DFT (PBEsol) run on Ca₂PtGe₂ (C2/m), Sb_Ge (4-fold site), 1/12 substitution finished: substitution energy = -0.10 eV
r2SCAN with HSE06's shift run on a-Ge–Sb–Te (12 at.% Ge, 19 at.% Sb and 69 at.% Te) (remark: a learned potential made the glass) finished: refractive index at 1550 nm = 4.834
DD-r2SCANH run on MgCdZn₄S₆ (P3m1) finished: theoretical band gap = 3.51 eV
HSE06 + spin-orbit coupling run on Cu₂HgSiSe₂S₂ (C2), p-type transport finished: highest power factor over relaxation time (300 K) = 16 ×10¹⁰ W/(m K² s), highest power factor over relaxation time (600 K) = 48 ×10¹⁰ W/(m K² s), highest power factor over relaxation time (900 K) = 75 ×10¹⁰ W/(m K² s)
HSE06 hybrid DFT run on La2Ti2O7 (P21), O vacancy, site 2a at 0.4 0.76 0.06 (remark: further charges may be stable) finished: transition level above valence band (+2/+1) = 3.67 eV, transition level below conduction band (+2/+1) = 0.90 eV, transition level above valence band (+1/0) = 4.32 eV, transition level below conduction band (+1/0) = 0.24 eV
r2SCAN with HSE06 band edges run on Ca2TiSnSi2O10 (P-1), Ca vacancy finished: transition level above valence band (-1/-2) = 1.83 eV, transition level below conduction band (-1/-2) = 3.21 eV
r2SCAN+rVV10 run on Ac₆AsP₅ (C2/m) finished: electrons per atom (filled shells, Ac 6d) = 1.9, electrons per atom (filled shells, Ac 5f) = 0.4, band centre from the valence band top (filled shells, Ac 5f) = -2.16 eV, electrons per atom (filled shells, As 4s) = 1.5, band centre from the valence band top (filled shells, As 4s) = -9.17 eV, electrons per atom (filled shells, As 4p) = 3.8
r2SCAN+U run on spinel MgCo₂O₄ finished: highest phonon frequency = 748 cm-1, highest longitudinal phonon frequency at gamma = 748 cm-1, mean phonon frequency = 459 cm-1, Debye temperature of the mean phonon frequency = 881 K, widest phonon gap = 26 cm-1, zero point energy = 85.4 meV/atom
HSE06+D3 run on Sn5S2Se8 (C2/m), sheet, 2 layers finished: cleavage energy = 0.22 J/m²
MACE-MPA-0 (machine-learned potential) run on TlNbO₃ (R3m) finished: lowest optical phonon at the zone centre (negative if imaginary) = 93.02 cm⁻¹
r2SCAN meta-GGA run on a-B₂Hf₂O₇/InAs interface (remark: a learned potential made the glass; this method failed its lab check) finished: insulator density = 5.603 g/cm³, insulator's optical permittivity = 3.046
r2SCAN meta-GGA run on RbK2GdF6 (C2/m) finished: energy above hull = 54 meV/atom, cohesive energy = 4.67 eV/atom, density = 3.53 g/cm³